{"compound": "Hf₂IrZr", "space_group": "#123", "method": "DFT-r2SCAN", "unscreened Drude plasma frequency ħω_p [eV]": 4.38, "minimum unscreened plasma energy over polarizations [eV]": 4.12, "lowest-energy plasmon [eV]": 17.09, "plasmonic quality factor −ε1/ε2 at 633 nm": 0.19, "opaque-surface solar absorptance α_sol [%]": 39, "visible transmittance T_vis at a film thickness of 10 nm [%]": 22}
{"compound": "FeHfN₂", "space_group": "#156", "method": "DFT-r2SCAN", "G-modulus [GPa]": 95, "Young's modulus [GPa]": 247}
{"compound": "Br", "space_group": "Cmce", "method": "r2SCAN+rVV10", "K0 [GPa]": 15, "lab value": "bulk modulus = 14.3 GPa (solid)"}
{"compound": "TlCeS2Cl", "space_group": "P21/m", "method": "DFT-HSE06", "theoretical energy band gap [eV]": 1.70}
{"compound": "Ba₂O₉Ti₅", "space_group": "#25", "method": "r2SCAN+U shifted to the HSE06 gap", "static refractive index n(0)": 3.48, "optical dielectric constant": 12.1, "refractive index at 589 nm": 2.06, "long-wavelength birefringence": 0.424, "birefringence (λ = 589 nm)": 0.873, "direct-transition absorption onset at α = 1 × 10⁴ cm⁻¹ [eV]": 0.65}
{"compound": "NiPtRhZr", "space_group": "#47", "method": "DFT-r2SCAN", "absolute value of the spin moment μS at the Ni site (SOC included) [Bohr magnetons]": 0.52, "absolute value of the spin moment μS at the Rh site (SOC included) [Bohr magnetons]": 0.20, "total ms (with SOC) [μB per formula unit]": 0.62}
{"compound": "MoNa₂O₈PY", "space_group": "#73", "method": "DFT-r2SCAN", "density [g cm⁻³]": 3.47}
{"compound": "B₂TeZr₅", "space_group": "#140", "method": "DFT-r2SCAN", "total ms (with SOC) [μB per formula unit]": 0.76}
{"compound": "CdMg₃O₄", "space_group": "#156", "method": "HSEsol", "theoretical energy band gap [eV]": 2.51}
{"compound": "MoTa₄V", "space_group": "#38", "method": "MACE-MPA-0 (machine-learned potential)", "remark": "without LO-TO splitting", "highest-frequency Γ mode without LO–TO splitting [cm⁻¹]": 193}
{"compound": "R-3m Sr2NBr(10-11) on P42/mnm MgF2(100)", "method": "r2SCAN+rVV10", "work of separation W_sep [J/m^2]": 0.53, "minimum distance across the interface d_min [Å]": 2.57, "interfacial dipole [eV]": -0.40}
{"compound": "BaBiSn", "space_group": "#63", "method": "r2SCAN+rVV10", "Sn–Bi nearest-neighbor distance [Å]": 3.29, "Ba–Bi nearest-neighbor distance [Å]": 3.57}